Al4BAs5 in I-4m2 was studied in PET-OMAD-S (machine-learned potential), where its lowest q = 0 optical phonon frequency ν_opt (minus sign if imaginary) equals 66.11 cm⁻¹.
CdMgSSe in Pmm2 was studied in r²SCAN, where its lowest q = 0 optical phonon frequency ν_opt (minus sign if imaginary) equals 66.86 cm⁻¹, its one-third of the trace of the high-frequency dielectric tensor equals 4.858, its isotropic average of the lattice thermal conductivity tensor at 300 K equals 9.397 W/mK, its directionally averaged lattice thermal conductivity at 300 K without isotope scattering equals 9.765 W/mK and its direction-averaged n(0) equals 2.204.
BaSrSeSO8 in P3m1 (+1% biaxial strain in the (10-10) plane) was studied in r²SCAN, where its lowest q = 0 optical phonon frequency ν_opt (minus sign if imaginary) equals -63.66 cm⁻¹, its one-third of the trace of the high-frequency dielectric tensor equals 2.427 and its direction-averaged n(0) equals 1.558.
NbPt2 in Immm (+3% uniaxial strain along [010]) was studied in HISS, where its lowest q = 0 optical phonon frequency ν_opt (minus sign if imaginary) equals 103.4 cm⁻¹.
K2NiF4-type calcium orthosilicate was studied in WC, where its lowest q = 0 optical phonon frequency ν_opt (minus sign if imaginary) equals 204.4 cm⁻¹.
HgNaRb2F6 in Fm-3m (on the lattice of Rb2NaZnF6) was studied in PBEsol, where its lowest q = 0 optical phonon frequency ν_opt (minus sign if imaginary) equals -55.84 cm⁻¹.
Within PET-OMAD-S (machine-learned potential), Zn2Be4S3Se3 in P3m1 is found to have a lowest q = 0 optical phonon frequency ν_opt (minus sign if imaginary) of 45.71 cm⁻¹.
PbCsCO3F in P-6m2 (+1.5% biaxial strain in the (0001) plane, other dimensions held) was studied in PBEsol+SOC, where its lowest q = 0 optical phonon frequency ν_opt (minus sign if imaginary) equals -91.51 cm⁻¹.